Simulation summary

CuNi$_{2}$Zn (P4/mmm) | r²SCAN | energy above hull (E$_{hull}$) 30 meV per atom | cohesive energy E$_{c}$ 3.76 eV/atom | D(E$_{F}$) 0.59 per eV per atom | band value of the electronic specific heat coefficient 5.60 mJ/(mol K²) | calculated density 9.12 g/cm3
Ca$_{8}$ClP$_{5}$ (I-4) | r²SCAN | lattice vibrational entropy at 50 K 31 J/(mol K) | lattice vibrational entropy at 100 K 126 J/(mol K) | lattice vibrational entropy at 200 K 304 J/(mol K) | lattice vibrational entropy at 298 K 428 J/(mol K) | lattice vibrational entropy at 600 K 662 J/(mol K) | lattice vibrational entropy at 1000 K 839 J/(mol K)
TiPt2Al4 (R-3m) | PBEsol+DMFT | γ 21.945 mJ/(mol K²)
Ba$_{5}$S$_{6}$Y (C2/m) | r2SCAN+rVV10 | energy above hull (E$_{hull}$) 27 meV per atom | cohesive energy E$_{c}$ 5.23 eV/atom | D(E$_{F}$) 0.22 per eV per atom | band value of the electronic specific heat coefficient 6.1 mJ/(mol K²) | calculated density 4.46 g/cm3
BeSb$_{2}$Si (I-42d) | r²SCAN | frequency of the lowest Γ-point optical mode (negative values denote imaginary frequencies) 84.39 cm-1 | mean coefficient of linear thermal expansion at T = 300 K 5.333 10⁻⁶/K | Grüneisen γ(300 K) 0.697 | isobaric heat capacity at 300 K 85.44 J/(mol K) | entropy S at T = 298.15 K 111.80 J/(mol K)
Sc3C2F (Immm) | r²SCAN | energy above hull (E$_{hull}$) 0.0 meV per atom | cohesive energy E$_{c}$ 6.25 eV/atom | D(E$_{F}$) 0.02 per eV per atom | band value of the electronic specific heat coefficient 0.36 mJ/(mol K²) | calculated density 3.84 g/cm3
IrMoO$_{5}$ (Amm2), under an applied pressure of 4 GPa | PBEsol+DMFT | γ 4.403 mJ/(mol K²)
Si$_{6}$VW$_{2}$ (I4/mmm) | PBEsol+DMFT | γ 5.553 mJ/(mol K²)
Pd$_{3}$PtS$_{4}$ (Fmmm) | r²SCAN | mean coefficient of linear thermal expansion at T = 300 K 4.486 10⁻⁶/K | Grüneisen γ(300 K) 0.770 | isobaric heat capacity at 300 K 175.44 J/(mol K) | entropy S at T = 298.15 K 223.36 J/(mol K)
Al$_{3}$CuGe$_{2}$Tb$_{3}$ (P-62m) | r²SCAN | energy above hull (E$_{hull}$) 0.0 meV per atom | D(E$_{F}$) 0.38 per eV per atom | band value of the electronic specific heat coefficient 8.01 mJ/(mol K²) | calculated density 7.19 g/cm3
MoTa$_{2}$V (Fm-3m) | r²SCAN | energy above hull (E$_{hull}$) 58 meV per atom | cohesive energy E$_{c}$ 6.66 eV/atom | D(E$_{F}$) 0.78 per eV per atom | band value of the electronic specific heat coefficient 7.36 mJ/(mol K²) | calculated density 12.81 g/cm3 | formation energy with SOC -0.120 eV/atom
V4ZrS10 (P-3m1), -1% biaxial strain in the (0001) plane | PBEsol+DMFT | γ 60.54 mJ/(mol K²)